Na2Ag2SiS4 in Fddd
functional: DFT-HSE06
calculated smallest direct band-gap energy Eg,dir: 2.50 eV

In2TeSeCl2 in Cm
functional: DFT-HSE06
calculated smallest direct band-gap energy Eg,dir: 2.37 eV

LaAuO3 in P2/c
functional: DFT-HSE06
calculated smallest direct band-gap energy Eg,dir: 3.26 eV
D_calc: 8.64 g/cm^3
energy relative to the most stable decomposition products: 34 meV atom⁻¹

Ti2SeS3 in Cm
functional: DFT-HSE06
calculated smallest direct band-gap energy Eg,dir: 0.44 eV

Hg3TeI4 in P1
functional: DFT-HSE06
calculated smallest direct band-gap energy Eg,dir: 2.14 eV
D_calc: 6.00 g/cm^3
energy relative to the most stable decomposition products: 4 meV atom⁻¹
measured: Hg3TeI4 (cubic, F-43m): density 7.03 g/cm³ (experimental; cell contents Hg2.48Te0.8I3.20)

Ba(SH)(SeH) in P-1
functional: DFT-HSE06
calculated smallest direct band-gap energy Eg,dir: 4.21 eV

SrGaGeH in P3m1
functional: DFT-HSE06
calculated smallest direct band-gap energy Eg,dir: 1.24 eV
D_calc: 4.98 g/cm^3
energy relative to the most stable decomposition products: -53 meV atom⁻¹

TlPbI3 in Cmcm
functional: DFT-HSE06
calculated smallest direct band-gap energy Eg,dir: 2.79 eV
measured: band gap 2.3 eV

SrHgTi2O6 in P42/nmc
functional: DFT-HSE06
calculated smallest direct band-gap energy Eg,dir: 3.08 eV

RbCl5 in Fmm2
functional: r²SCAN+rVV10
calculated smallest direct band-gap energy Eg,dir: 2.40 eV

rhombohedral K2Sn2O3
functional: DFT-HSE06
calculated smallest direct band-gap energy Eg,dir: 1.64 eV

chalcopyrite AgGaS2
functional: DFT-HSE06
calculated smallest direct band-gap energy Eg,dir: 2.23 eV
D_calc: 4.61 g/cm^3
energy relative to the most stable decomposition products: -93 meV atom⁻¹
measured: band gap 2.73 eV (direct), density 4.72 g/cm³ (chalcopyrite, X-ray)